AuGaTe2 in I-42d; DFT (r2SCAN); total magnetic moment per formula unit 0.00 μB
Mn3Ge2 in R-3m; DFT (r2SCAN); total magnetic moment per formula unit 0.00 μB
ZrTi2Se6 in P-31m; r2SCAN+rVV10; total magnetic moment per formula unit 0.00 μB
BeGe4O9 in P21/m; hybrid DFT (HSE06); total magnetic moment per formula unit 0.00 μB
Sn2OS in P4/nmm; optB86b-vdW; total magnetic moment per formula unit 0.00 μB
PdIn2GeS4 in P1; DFT (r2SCAN); total magnetic moment per formula unit 0.00 μB
YBi4O4Cl7 in P-1; HSE06+D3; total magnetic moment per formula unit 0.00 μB
CoFe2O4 in Imma; revPBE+D3 (remark: D3 may have made this false); total magnetic moment per formula unit 3.00 μB
Ge2Cu3ZnO6 in P4mm; rev-vdW-DF2 (remark: doubtful); total magnetic moment per formula unit 0.23 μB
Ba8Bi4H2O in I4/mmm; r2SCAN+rVV10; total magnetic moment per formula unit 0.00 μB
X2-Lu2SiO5; DFT (r2SCAN); total magnetic moment per formula unit 0.00 μB
Y3GeTaCl5 in P21/m; r2SCAN+rVV10; total magnetic moment per formula unit 0.00 μB
VTcO3 in R32; r2SCAN+U; total magnetic moment per formula unit 0.00 μB
CaBi2ScO6 in R3; DFT (r2SCAN); total magnetic moment per formula unit 1.0 μB
Fe3Mn in P2/m; rev-vdW-DF2 (remark: another spin order may be lower); total magnetic moment per formula unit 7.15 μB
CrGa4 in Im-3m; DFT (r2SCAN); total magnetic moment per formula unit 0.00 μB
TiMn2Rh in P4/mmm; DFT (r2SCAN); total magnetic moment per formula unit 0.70 μB
SrCrO3 in P1; r2SCAN+U; total magnetic moment per formula unit 0.00 μB
AgLiMnAsTe4 in I-4; hybrid DFT (HSE06) (remark: another spin order may be lower); total magnetic moment per formula unit 4.01 μB
Na3Al2Sn2Sb in Cmcm; r2SCAN+rVV10; total magnetic moment per formula unit 0.00 μB
scheelite-type USiO4; PBEsol+SOC (remark: another spin order may be lower); total magnetic moment per formula unit 1.66 μB
Ba3Cu2ScInO5Te2 in Cmmm; hybrid DFT (HSE06); total magnetic moment per formula unit 0.00 μB
LiGaO2 in P-4m2; r2SCAN+rVV10; total magnetic moment per formula unit 0.00 μB
KTl2BS3 in P21/m; r2SCAN+rVV10; total magnetic moment per formula unit 0.00 μB
Zr4PdGa in P4/mcc; DFT (r2SCAN) (remark: the magnetic order is undecided); total magnetic moment per formula unit 0.00 μB
SrBeI4 in Pnma; r2SCAN+rVV10; total magnetic moment per formula unit 0.00 μB
NdRhGe3 in I4mm; DFT (r2SCAN) (remark: 4f moments left out); total magnetic moment per formula unit 0.00 μB
NaCaP3O9 in P-1; r2SCAN+rVV10; total magnetic moment per formula unit 0.00 μB
Pt2Ni in P-3m1; DFT-PBE (remark: other calculations of this phase find no net moment); total magnetic moment per formula unit 1.43 μB
elpasolite K2NaCrF6; DFT (r2SCAN); total magnetic moment per formula unit 3.0 μB
RbAgVF6 in Imma; DFT (r2SCAN) (remark: another spin order may be lower); total magnetic moment per formula unit 1.00 μB
Ba3YTe2Se3 in P63/mcm; r2SCAN+rVV10; total magnetic moment per formula unit 0.00 μB